compound; space group; method; calculated excess of the least direct gap over the band gap in TASK [eV]
tin(IV) oxide; No. 62; TASK; 0.00